Simulation summary

r2SCAN run on La₂OsAgC in P4/mmm, tetragonal finished: energy above hull = 1 meV/atom, cohesive energy = 5.61 eV/atom, states at Fermi level = 0.48 per eV per atom, unenhanced Sommerfeld coefficient = 5.65 mJ/(mol K²), density = 8.69 g/cm³, formation energy with spin-orbit coupling = -0.315 eV/atom
r2SCAN+rVV10 run on Cs₆PaO₆ in R3̄, rhombohedral finished: energy above hull = 0.0 meV/atom, cohesive energy = 4.30 eV/atom, states at Fermi level = 0.54 per eV per atom, unenhanced Sommerfeld coefficient = 16.5 mJ/(mol K²), density = 5.84 g/cm³, formation energy with spin-orbit coupling = -2.130 eV/atom
r2SCAN run on HfTiPdCu in P4mm, tetragonal finished: energy above hull = 40 meV/atom, cohesive energy = 5.14 eV/atom, states at Fermi level = 0.53 per eV per atom, unenhanced Sommerfeld coefficient = 5.04 mJ/(mol K²), density = 10.22 g/cm³, formation energy with spin-orbit coupling = -0.383 eV/atom
r2SCAN run on Hf₃Zn₅ in Cmcm, orthorhombic finished: energy above hull = 37 meV/atom, cohesive energy = 3.55 eV/atom, states at Fermi level = 0.51 per eV per atom, unenhanced Sommerfeld coefficient = 9.60 mJ/(mol K²), density = 10.64 g/cm³, formation energy with spin-orbit coupling = -0.239 eV/atom
r2SCAN run on Sc₄Rh in I4/m, tetragonal finished: energy above hull = 46 meV/atom, cohesive energy = 4.72 eV/atom, states at Fermi level = 0.79 per eV per atom, unenhanced Sommerfeld coefficient = 9.35 mJ/(mol K²), density = 4.35 g/cm³
r2SCAN run on SmCoGe₂ in Cmcm, orthorhombic finished: energy above hull = 0.0 meV/atom, states at Fermi level = 0.44 per eV per atom, unenhanced Sommerfeld coefficient = 4.20 mJ/(mol K²), density = 8.18 g/cm³
r2SCAN run on LaAu₄Cd₂ in I4/mmm, tetragonal finished: energy above hull = 0.0 meV/atom, cohesive energy = 3.42 eV/atom, states at Fermi level = 0.41 per eV per atom, unenhanced Sommerfeld coefficient = 6.79 mJ/(mol K²), density = 13.13 g/cm³, formation energy with spin-orbit coupling = -0.598 eV/atom
r2SCAN run on SrMgAu₅ in I4̄m2, tetragonal finished: energy above hull = 0.0 meV/atom, cohesive energy = 3.52 eV/atom, states at Fermi level = 0.33 per eV per atom, unenhanced Sommerfeld coefficient = 5.53 mJ/(mol K²), density = 12.89 g/cm³, formation energy with spin-orbit coupling = -0.576 eV/atom
r2SCAN run on Sc4Ir5In in P4/mmm finished: energy above hull = 24 meV/atom, cohesive energy = 6.36 eV/atom, states at Fermi level = 0.15 per eV per atom, unenhanced Sommerfeld coefficient = 3.5 mJ/(mol K²), density = 12.57 g/cm³, formation energy with spin-orbit coupling = -0.923 eV/atom
r2SCAN run on Ti₃CrB₄ in Pmmm, orthorhombic finished: energy above hull = 42 meV/atom, cohesive energy = 6.11 eV/atom, states at Fermi level = 0.31 per eV per atom, unenhanced Sommerfeld coefficient = 5.84 mJ/(mol K²), density = 4.94 g/cm³
r2SCAN run on MnNiZn₆ in P4/mmm, tetragonal finished: energy above hull = 27 meV/atom, cohesive energy = 2.22 eV/atom, states at Fermi level = 0.36 per eV per atom, unenhanced Sommerfeld coefficient = 6.80 mJ/(mol K²), density = 7.95 g/cm³
r2SCAN run on Ti₆PtSe₂ in P6̄2m, hexagonal finished: energy above hull = 82 meV/atom, cohesive energy = 5.14 eV/atom, states at Fermi level = 0.47 per eV per atom, unenhanced Sommerfeld coefficient = 9.90 mJ/(mol K²), density = 7.25 g/cm³, formation energy with spin-orbit coupling = -0.828 eV/atom
r2SCAN run on ThNi₂H₂ in P6/mmm, hexagonal finished: energy above hull = 78 meV/atom, cohesive energy = 4.37 eV/atom, states at Fermi level = 0.47 per eV per atom, unenhanced Sommerfeld coefficient = 5.50 mJ/(mol K²), density = 10.33 g/cm³, formation energy with spin-orbit coupling = -0.394 eV/atom
r2SCAN+rVV10 run on Li₂PaPuCl₈ in P1̄, triclinic finished: energy above hull = 78 meV/atom, cohesive energy = 4.23 eV/atom, states at Fermi level = 0.29 per eV per atom, unenhanced Sommerfeld coefficient = 8.0 mJ/(mol K²), density = 3.92 g/cm³, formation energy with spin-orbit coupling = -2.179 eV/atom
r2SCAN run on LiFeVSe₃ in P2₁/m, monoclinic finished: energy above hull = 48 meV/atom, cohesive energy = 3.95 eV/atom, states at Fermi level = 0.12 per eV per atom, unenhanced Sommerfeld coefficient = 1.68 mJ/(mol K²), density = 5.03 g/cm³
r2SCAN run on Rh₄AuIn₃ in P4/mmm, tetragonal finished: energy above hull = 24 meV/atom, cohesive energy = 4.42 eV/atom, states at Fermi level = 0.45 per eV per atom, unenhanced Sommerfeld coefficient = 8.40 mJ/(mol K²), density = 12.19 g/cm³, formation energy with spin-orbit coupling = -0.379 eV/atom